Simulation summary

When tetragonal VAu (P4/nmm, no. 129) is calculated with N12, the net moment is 0.00 μB per formula unit.

We ran PBE on tetragonal CeScSbH (I4/mmm, no. 139) and found that its total spin moment per formula unit is 1.65 μB.

When Ca3Mg2Au2P4 (P-3m1) is calculated with r²SCAN+rVV10, the net moment is 0.00 μB/formula unit.

We ran r²SCAN on zincblende magnesium sulphide and found that its total magnetic moment is 0.00 μB per formula unit.